Computed values

* orthorhombic Ag₂HgGeS₂Te₂ (space group Aem2): r2SCAN unit cell volume 881.6 Å³, number of formula units Z 4, volume per atom 27.55 Å³
* tetragonal YZnRhGe₂ (space group I4̄m2): r2SCAN unit cell volume 175.1 Å³, number of atoms in the cell 10
* Cd2SSe (space group P3m1): PBEsol cell volume 317.7 Å³, number of formula units Z 3, volume per atom 26.48 Å³
* tetragonal MgMn₄Se₂Te₃ (space group I4̄m2): r2SCAN unit-cell volume (20 atoms) 596.9 Å³
* rhombohedral ScGa₂AlO₆ (space group R3): PBE unit cell volume (hexagonal axes) 304.9 Å³, number of atoms in the cell 30
* triclinic Sc₃In₃Sb₂S₄ (space group P1̄): r2SCAN volume of the conventional unit cell (Z = 1) 294.2 Å³, volume per atom 24.51 Å³
* MgZnO2 (space group R-3m): AM05 cell volume V (hexagonal axes) 115.0 Å³, number of formula units Z 3
* monoclinic ZrSSe (space group C2): LDA volume of the conventional unit cell 552.5 Å³, number of atoms in the cell 24